Simulation summary

Task: estimate the r2SCAN+rVV10 result for BaCrSe3 [No. 14].
Answer: mass density 5.13 g/cm³, E_hull (compound itself excluded from the hull) 42 meV per atom and cohesive energy Ec 4.17 eV/atom

Task: estimate the r2SCAN result for Rb2HgO2 [R-3m].
Answer: mass density 4.47 g/cm³ and E_hull (compound itself excluded from the hull) 56 meV per atom

Task: estimate the r2SCAN result for Cu2BeSiSe4 [No. 31].
Answer: mass density 5.06 g/cm³, E_hull (compound itself excluded from the hull) 25 meV per atom and cohesive energy Ec 3.79 eV/atom

Q: What does PBE give for potassium hexafluoroplatinate(IV) [No. 164]?
A: The mass density is 4.44 g/cm³, the E_hull (compound itself excluded from the hull) is 6 meV per atom and the cohesive energy Ec is 3.74 eV/atom.

Task: estimate the r2SCAN result for LiMn2Al [F-43m].
Answer: mass density 4.26 g/cm³, cohesive energy Ec 3.08 eV/atom and density of states at the Fermi energy 0.40 per eV per atom

Task: estimate the r2SCAN result for W3N5H3 [No. 160].
Answer: mass density 10.36 g/cm³, cohesive energy Ec 5.45 eV/atom and density of states at the Fermi energy 0.07 per eV per atom

Task: estimate the PBE result for HfAuGa [No. 187].
Answer: mass density 13.52 g/cm³, E_hull (compound itself excluded from the hull) -2 meV per atom, cohesive energy Ec 4.54 eV/atom and density of states at the Fermi energy 0.52 per eV per atom

Task: estimate the r2SCAN result for Dy3GaO6 [Cmc21].
Answer: mass density 8.23 g/cm³ and E_hull (compound itself excluded from the hull) -3 meV per atom